DFT results

Mo2C [Pbcn], O substituting for C, 1 in 8 by DFT-r2SCAN -> density of states N(E) averaged over approximately E_F ± 0.4 eV 0.580 states/eV per atom